We ran r2SCAN on RhPt8Al2 [C2/m] and found that its Fermi-level density of states g(EF) in the presence of SOC is 0.85 per eV per atom and its SOC-corrected cohesive energy is 5.34 eV/atom.

We ran r2SCAN on CaPtInSn [C2/m] and found that its Fermi-level density of states g(EF) in the presence of SOC is 0.30 per eV per atom.

When Ba2PtAu [P21/m] is calculated with r2SCAN, the Fermi-level density of states g(EF) in the presence of SOC is 0.58 per eV per atom.

We ran r2SCAN+U+rVV10 on CsTl2MnI8 [P2/m] and found that its Fermi-level density of states g(EF) in the presence of SOC is 0.38 per eV per atom.

When Ce3Os [Pnma] is calculated with r2SCAN, the Fermi-level density of states g(EF) in the presence of SOC is 1.87 per eV per atom.

When Fe2Ta11Se8 [Pnnm] is calculated with r2SCAN, the Fermi-level density of states g(EF) in the presence of SOC is 0.41 per eV per atom.

When TiMn4Pt15 [P4/mmm] is calculated with r2SCAN, the Fermi-level density of states g(EF) in the presence of SOC is 0.74 per eV per atom and the SOC-corrected cohesive energy is 5.32 eV/atom.

We ran r2SCAN on BaPt4In6 [I-42m] and found that its Fermi-level density of states g(EF) in the presence of SOC is 0.36 per eV per atom.

We ran r2SCAN+rVV10 on Ho3YIn4Te8 [R-3m] and found that its Fermi-level density of states g(EF) in the presence of SOC is 0.02 per eV per atom.

When Mg3Au4Al2 [C2/m] is calculated with r2SCAN, the Fermi-level density of states g(EF) in the presence of SOC is 0.28 per eV per atom.

We ran r2SCAN+rVV10 on La3BiNSe [P21/m] and found that its Fermi-level density of states g(EF) in the presence of SOC is 0.49 per eV per atom.

We ran r2SCAN on Ir2Si [Fm-3m] and found that its Fermi-level density of states g(EF) in the presence of SOC is 0.79 per eV per atom and its SOC-corrected cohesive energy is 6.32 eV/atom.

We ran r2SCAN on NiPdPt2 [R-3m] and found that its Fermi-level density of states g(EF) in the presence of SOC is 0.60 per eV per atom.

When Ta4Nb2C3As3 [C2/c] is calculated with r2SCAN, the Fermi-level density of states g(EF) in the presence of SOC is 0.30 per eV per atom.

When Ti6MnSb2 [P-62m] is calculated with r2SCAN, the Fermi-level density of states g(EF) in the presence of SOC is 0.70 per eV per atom.

When MgAu8Sn2 [Immm] is calculated with r2SCAN, the Fermi-level density of states g(EF) in the presence of SOC is 0.29 per eV per atom.